Simulation summary

Ca2Sb2S5 in P21/c, monoclinic, hole carriers by HSE06 + SOC → Seebeck coefficient at 900 K and a carrier concentration of 1e+18 cm⁻³ 618 μV K⁻¹, Seebeck coefficient at 900 K and a carrier concentration of 1e+19 cm⁻³ 420 μV K⁻¹, Seebeck coefficient at 900 K and a carrier concentration of 1e+20 cm⁻³ 229 μV K⁻¹, Seebeck coefficient at 900 K and a carrier concentration of 1e+21 cm⁻³ 82 μV K⁻¹
LiSr2(CN2)I3 in Fd-3m, at 300 K by DFT (r2SCAN) → median phonon MFP for thermal transport 9.6 nm, median velocity of the phonons responsible for heat conduction 1.7 km s⁻¹, median lifetime of heat-carrying phonons 5.2 ps